First-principles data

When Ga6InZn2 in P4/mmm is calculated with DFT-r2SCAN, the electric field gradient V_zz at Zn is -3.69 ×10²¹ V/m², the Zn quadrupolar asymmetry parameter η_Q is 0.00, the Zn quadrupolar coupling constant C_Q (absolute value) is 10.9 MHz, the Zn NQR frequency ν_NQR (highest line) is 3.27 MHz, the electric field gradient V_zz at In is 6.34 ×10²¹ V/m² and the In quadrupolar asymmetry parameter η_Q is 0.00.

We ran DFT-r2SCAN on Lu3O7Ta in C2221 and found that its electric field gradient V_zz at Ta is 29.8 ×10²¹ V/m², its Ta quadrupolar asymmetry parameter η_Q is 0.10, its Ta quadrupolar coupling constant C_Q (absolute value) is 2288 MHz and its Ta NQR frequency ν_NQR (highest line) is 490 MHz.

When Be2F8Rb3Tl in P-3m1 is calculated with DFT-r2SCAN, the electric field gradient V_zz at Tl is -10.5 ×10²¹ V/m², the Tl quadrupolar asymmetry parameter η_Q is 0.00, the electric field gradient V_zz at Be is -0.166 ×10²¹ V/m², the Be quadrupolar asymmetry parameter η_Q is 0.00, the Be quadrupolar coupling constant C_Q (absolute value) is 0.212 MHz and the Be NQR frequency ν_NQR (highest line) is 0.106 MHz.

When AgLaSrTe3 in Cmcm is calculated with r²SCAN+rVV10, the electric field gradient V_zz at Ag is 2.13 ×10²¹ V/m², the Ag quadrupolar asymmetry parameter η_Q is 0.64, the electric field gradient V_zz at Sr is -2.81 ×10²¹ V/m², the Sr quadrupolar asymmetry parameter η_Q is 0.15, the Sr quadrupolar coupling constant C_Q (absolute value) is 20.7 MHz and the Sr NQR frequency ν_NQR (highest line) is 3.44 MHz.

When Hf2Zn3In in Fmmm is calculated with DFT-r2SCAN, the electric field gradient V_zz at In is 7.10 ×10²¹ V/m², the In quadrupolar asymmetry parameter η_Q is 0.09, the In quadrupolar coupling constant C_Q (absolute value) is 133 MHz and the In NQR frequency ν_NQR (highest line) is 22.1 MHz.

When AsHf2Rh5 in Pbam is calculated with DFT-r2SCAN, the electric field gradient V_zz at Hf is -8.94 ×10²¹ V/m², the Hf quadrupolar asymmetry parameter η_Q is 0.08, the Hf quadrupolar coupling constant C_Q (absolute value) is 728 MHz, the Hf NQR frequency ν_NQR (highest line) is 156 MHz, the electric field gradient V_zz at As is 9.07 ×10²¹ V/m² and the As quadrupolar asymmetry parameter η_Q is 0.37.

We ran DFT-r2SCAN on Nb2C in Pbcn and found that its electric field gradient V_zz at Nb is -8.53 ×10²¹ V/m², its Nb quadrupolar asymmetry parameter η_Q is 0.69, its Nb quadrupolar coupling constant C_Q (absolute value) is 66.0 MHz, its Nb NQR frequency ν_NQR (highest line) is 10.6 MHz, its electric field gradient V_zz at C is -0.38 ×10²¹ V/m² and its C quadrupolar asymmetry parameter η_Q is 0.33.

We ran DFT-r2SCAN on As3MgNi5 in Cmcm and found that its electric field gradient V_zz at Mg is 0.95 ×10²¹ V/m², its Mg quadrupolar asymmetry parameter η_Q is 0.83, its Mg quadrupolar coupling constant C_Q (absolute value) is 4.59 MHz and its Mg NQR frequency ν_NQR (highest line) is 1.25 MHz.

When AsFeNa in P4/nmm is calculated with DFT-r2SCAN, the electric field gradient V_zz at Na is -0.178 ×10²¹ V/m², the Na quadrupolar asymmetry parameter η_Q is 0.51, the Na quadrupolar coupling constant C_Q (absolute value) is 0.447 MHz, the Na NQR frequency ν_NQR (highest line) is 0.233 MHz, the electric field gradient V_zz at Fe is -2.27 ×10²¹ V/m² and the Fe quadrupolar asymmetry parameter η_Q is 0.40.

When Br8Mn3Pb in R-3m is calculated with r²SCAN+U+rVV10, the electric field gradient V_zz at Pb is 6.50 ×10²¹ V/m², the Pb quadrupolar asymmetry parameter η_Q is 0.00, the electric field gradient V_zz at Mn is -1.26 ×10²¹ V/m², the Mn quadrupolar asymmetry parameter η_Q is 0.94, the Mn quadrupolar coupling constant C_Q (absolute value) is 10.1 MHz and the Mn NQR frequency ν_NQR (highest line) is 2.69 MHz.

When Ce2RbS4 in Pnma is calculated with r²SCAN+rVV10, the electric field gradient V_zz at Rb is -2.02 ×10²¹ V/m², the Rb quadrupolar asymmetry parameter η_Q is 0.75, the Rb quadrupolar coupling constant C_Q (absolute value) is 6.52 MHz and the Rb NQR frequency ν_NQR (highest line) is 3.55 MHz.

We ran r²SCAN+U on O14P4SrV2 in P-1 and found that its electric field gradient V_zz at Sr is 10.3 ×10²¹ V/m², its Sr quadrupolar asymmetry parameter η_Q is 0.59, its Sr quadrupolar coupling constant C_Q (absolute value) is 75.7 MHz and its Sr NQR frequency ν_NQR (highest line) is 12.3 MHz.